First-principles data

At the r²SCAN+rVV10 level, MoBi2S (C2/m) shows a density of states at the Fermi energy including spin-orbit interaction of 0.30 per eV per atom.